First-principles data

According to HISS, Cd4SeS2Te (Cm) has a mean electron effective mass of 0.16 electron masses.
According to r2SCAN+U, ZrMoO4 (C2/m) has a bulk over shear modulus of 2.32, a longitudinal sound speed of 7.86 km/s, a transverse sound speed of 4.11 km/s, a mean sound speed of 4.60 km/s, a Debye temperature of 593 K and a minimum lattice thermal conductivity of 1.7 W/(m K).
At the r2SCAN+U level, the bismuth cobalt iron oxide Bi2CoFeO6 (P4mm) shows a field gradient Vzz (Co) of 16.6 ×10²¹ V/m², a field gradient's asymmetry (Co) of 0.00, a quadrupole coupling size (Co) of 168 MHz, a highest NQR line (Co) of 36.1 MHz, a field gradient Vzz (Fe) of -6.31 ×10²¹ V/m² and a field gradient's asymmetry (Fe) of 0.00.
According to r2SCAN+rVV10 with HSE06 band edges, Y_Ba in rock-salt BaTe (Fm-3m) has a transition level above valence band (+1/0) of 2.26 eV and a transition level below conduction band (+1/0) of 0.04 eV.